Simulation summary

| Compound | Symmetry | Method | Result |
|---|---|---|---|
| intermetallic Ir2Rh4Al3Ga3 | Pmmm | PBEsol | cell volume (12 atoms) 160.2 Å³; volume per atom 13.35 Å³ |
| antiperovskite ZnCo3C | - | PBE | cell volume 52.02 Å³; number of formula units Z 1; volume per atom 10.40 Å³ |
| V6O7F5 | P1 | r2SCAN+U | cell volume 194.4 Å³; number of formula units Z 1; volume per atom 10.80 Å³ |
| SrPb3O4 | Pm-3m | WC | cell volume (Z = 1) 139.5 Å³ |
| InGePN4 | I-4 | r2SCAN | cell volume 173.6 Å³; number of atoms in the cell 14 |
| Cu3NbO4 (copper niobium oxide) | I-42m | r2SCAN | cell volume 197.6 Å³; number of formula units Z 2; volume per atom 12.35 Å³ |
| intermetallic Ga2Ir | P4/mmm | PBE | cell volume (3 atoms) 53.73 Å³ |
| Bi2STeF2 | P3m1 | rVV10 | cell volume (6 atoms) 148.7 Å³; volume per atom 24.78 Å³ |
| HfTaMn2 | Fm-3m | PBEsol | cell volume (16 atoms) 230.4 Å³ |
| SrCdF4 (strontium cadmium fluoride) | P4/mmm | PBE | cell volume (6 atoms) 91.57 Å³; volume per atom 15.26 Å³ |
| NiAu2 | Cmcm | MACE-MPA-0 (machine-learned potential) | cell volume 188.6 Å³; number of formula units Z 4 |
| CdSnO3 (cadmium metastannate) | R-3c | PBEsol+U | cell volume (hexagonal axes) 371.6 Å³; number of formula units Z 6 |
| WGe2 | I4/mmm | HSE06 | cell volume (Z = 2) 89.63 Å³ |
| CdAl4P4Te | R3m | r2SCAN+D4 | cell volume (hexagonal axes) 677.1 Å³; number of formula units Z 3 |
| AuCOCl | Cmcm | r2SCAN+rVV10 | cell volume (Z = 4) 325.1 Å³ |
| NaLiTa2O6 | R3 | LDA | cell volume (hexagonal axes) 328.5 Å³; number of formula units Z 3; volume per atom 10.95 Å³ |
| CaScSb (calcium scandium antimonide) | P4/nmm | r2SCAN | cell volume 163.1 Å³; number of atoms in the cell 6 |
| In3Ga2Sb5 | R3m | HSE06 | cell volume (hexagonal axes) 978.8 Å³; number of formula units Z 3; volume per atom 32.63 Å³ |
| BaCuGeO | P4/nmm | r2SCAN+rVV10 | cell volume 172.6 Å³; number of atoms in the cell 8; volume per atom 21.57 Å³ |
| K2BaSiO4 | I4/mcm | r2SCAN | cell volume 533.8 Å³; number of formula units Z 4 |
| intermetallic BaBi2Pb | P4/mmm | WC | cell volume (4 atoms) 130.4 Å³; volume per atom 32.60 Å³ |
| AgCu7O4 (silver copper oxide) | C2/m | PBE | cell volume (Z = 2) 337.6 Å³ |
| BiInSb2Se6 | R3m | rVV10 | cell volume (hexagonal axes) 845.4 Å³; number of atoms in the cell 30 |
| YbSb2O4Cl | P4/mmm | PBEsol | cell volume 119.4 Å³; number of formula units Z 1 |